PdBiSb (P21/m)
functional: HSE
calculated band gap with spin-orbit coupling: 0.00 eV

ScPtP (P-62m)
functional: HSE
calculated band gap with spin-orbit coupling: 0.00 eV

Ba0.246Ca0.754O (Fm-3m), chemically disordered alloy
functional: HSE
calculated band gap with spin-orbit coupling: 4.22 eV

Sr2.667Ca0.333SiO (Pnma), random alloy
functional: HSE
calculated band gap with spin-orbit coupling: 0.67 eV
calculated gap bowing: 0.20 eV